## K2LiAsBr6 (R-3)
r²SCAN+rVV10 results
hull distance: 30 meV/atom
energy of cohesion: 2.85 eV/atom
crystallographic density D_x: 3.66 g/cc

## Ba4Bi4CuIn (I222, No. 23)
r²SCAN results
magnetization M: 0.00 μB/atom